Computed values

Experimentally, BN (cubic (zincblende), F-43m) at ambient pressure has a heat capacity of 15.97 J/(mol K) (300 K). Experimentally, BN (phase not stated) at ambient pressure has a standard entropy of 14.81 J/(mol K) (298.15 K). Experimentally, BN (zincblende, F-43m) at ambient pressure has a linear thermal expansion coefficient of 3.5 10⁻⁶/K (273 to 673 K). When BN (boron nitride) [F-43m] (at 5 gigapascals) is calculated with DFT (PBEsol), the average linear thermal expansion coefficient at 300 K is 1.502 ppm/°C, the Grüneisen γ(300 K) is 0.804, the constant-pressure heat capacity at 300 K is 15.888 J/(mol K) and the S at 298.15 K is 6.556 J/(mol K).

We ran DFT (PBEsol) on NaInSe2 [C2/m] and found that its average linear thermal expansion coefficient at 300 K is 20.19 ppm/°C, its Grüneisen γ(300 K) is 1.479, its constant-pressure heat capacity at 300 K is 99.20 J/(mol K) and its S at 298.15 K is 160.96 J/(mol K).

In experiments on Al (Fm-3m), the linear thermal expansion coefficient is 24 10⁻⁶/K (fcc), the Grüneisen parameter is 2.17 (fcc), the heat capacity is 24.8 J/(mol K) (fcc) and the standard entropy is 28.3 J/(mol K) (298.15 K). We ran DFT (PBE) on Al [Fm-3m] and found that its average linear thermal expansion coefficient at 300 K is 21.43 ppm/°C, its Grüneisen γ(300 K) is 2.117, its constant-pressure heat capacity at 300 K is 24.15 J/(mol K) and its S at 298.15 K is 27.91 J/(mol K).

When SrCa2NSb [P4/mmm] is calculated with DFT (PBEsol), the average linear thermal expansion coefficient at 300 K is 12.99 ppm/°C, the Grüneisen γ(300 K) is 1.405, the constant-pressure heat capacity at 300 K is 117.10 J/(mol K) and the S at 298.15 K is 167.30 J/(mol K).

As measured, GaSb (F-43m) has a linear thermal expansion coefficient of 6.9 10⁻⁶/K (zincblende, 300 K), a Grüneisen parameter of 0.75 (high-temperature value, thermal expansion), a heat capacity of 48.6 J/(mol K) (zincblende, single crystal, 298 K) and a standard entropy of 18.18 cal/(mol K) (298.15 K). When zinc-blende gallium antimonide (GaSb) [F-43m] is calculated with PET-OMAD-S (machine-learned potential), the average linear thermal expansion coefficient at 300 K is 6.707 ppm/°C, the Grüneisen γ(300 K) is 0.694, the constant-pressure heat capacity at 300 K is 47.88 J/(mol K) and the S at 298.15 K is 78.60 J/(mol K).

We ran DFT (PBEsol) on InB3N4 [P-43m] and found that its average linear thermal expansion coefficient at 300 K is 4.721 ppm/°C, its Grüneisen γ(300 K) is 1.377, its constant-pressure heat capacity at 300 K is 110.56 J/(mol K) and its S at 298.15 K is 76.848 J/(mol K).

Measurements on LuVO4 (I41/amd) find a linear thermal expansion coefficient of 6.34 10⁻⁶/K (zircon, 298 to 1273 K, average over axes, high-temperature XRD). We ran DFT (PBEsol) on zircon lutetium orthovanadate (LuVO4) and found that its average linear thermal expansion coefficient at 300 K is 3.868 ppm/°C, its Grüneisen γ(300 K) is 0.694, its constant-pressure heat capacity at 300 K is 112.20 J/(mol K) and its S at 298.15 K is 122.40 J/(mol K).

We ran DFT (PBEsol) on SnSi7 [P3m1] (remark: doubtful: differences from other cells or methods may come from unequal k-meshes, smearings or other settings) and found that its average linear thermal expansion coefficient at 300 K is -0.377 ppm/°C, its Grüneisen γ(300 K) is -0.058 and its S at 298.15 K is 197.52 J/(mol K).

When Sc3Pt2Au [P-3m1] is calculated with DFT (PBEsol), the average linear thermal expansion coefficient at 300 K is 13.60 ppm/°C, the Grüneisen γ(300 K) is 2.493, the constant-pressure heat capacity at 300 K is 150.66 J/(mol K) and the S at 298.15 K is 265.68 J/(mol K).

In experiments on AgCd (Pm-3m), the linear thermal expansion coefficient is 20 10⁻⁶/K (293 K) and the standard entropy is 98.3 J/(mol K) (298 K). We ran DFT (PBEsol) on AgCd [Pm-3m] and found that its average linear thermal expansion coefficient at 300 K is 21.84 ppm/°C, its Grüneisen γ(300 K) is 2.858, its constant-pressure heat capacity at 300 K is 51.94 J/(mol K) and its S at 298.15 K is 94.08 J/(mol K).

When CuLi [P4/mmm] is calculated with DFT (PBEsol), the average linear thermal expansion coefficient at 300 K is 23.41 ppm/°C, the Grüneisen γ(300 K) is 1.430, the constant-pressure heat capacity at 300 K is 45.40 J/(mol K) and the S at 298.15 K is 54.04 J/(mol K).

As measured, ZnTe (F-43m) has a linear thermal expansion coefficient of 8.2 10⁻⁶/K (300 K), a Grüneisen parameter of 0.07 (zincblende, low-temperature limit, from thermal expansion), a heat capacity of 51 J/(mol K) (cubic, 300 K) and a standard entropy of 79.496 J/(mol K). When zinc-blende ZnTe is calculated with DFT (PBEsol), the average linear thermal expansion coefficient at 300 K is 8.231 ppm/°C, the Grüneisen γ(300 K) is 0.876, the constant-pressure heat capacity at 300 K is 48.38 J/(mol K) and the S at 298.15 K is 81.80 J/(mol K).